Computed values

Compound	Symmetry	Case	Theory	Result	expt.
Ga2Se3	Pnma	keeping the Sb2Se3 lattice	PBE0	calculated lowest direct bandgap 2.162 eV	unstrained Ga2Se3 (α, sphalerite, F-43m): smallest direct gap = 2.1 eV
ScNiRuAl	F-43m	-	r2SCAN	real dielectric function ε1(633 nm) -0.05; imaginary part of the dielectric constant at a wavelength of 633 nm 13	-
Ca3Ag2Al	P4/mmm	-	r2SCAN	imaginary dielectric function ε2 (interband only) at 3 eV 7.5; imaginary dielectric function ε2 (interband only) at 5 eV 3.1	-
Ag2CdSiSeS3	P1	-	r2SCAN	ΔEf -0.54 eV per atom	-
Li3La3InSi2	P-62m	-	r2SCAN	volume 25.0 Å3/atom	-
Ca3Zn3Al	Cmcm	-	r2SCAN	real dielectric function ε1(633 nm) -13; imaginary part of the dielectric constant at a wavelength of 633 nm 15	-
MgIn4Bi	Cmcm	-	r2SCAN	ρ × λ (worst axis) 18.2 ×10⁻¹⁶ Ω m²	-
Ge3TeSe2	P3m1	Ga(Ge) center, Wyckoff position 1c at (2/3, 1/3, 0.68)	HSE06	charge-state transition level (-/0) referenced to the VBM 0.00 eV; charge-state transition level (-/0) under the CBM 0.69 eV	-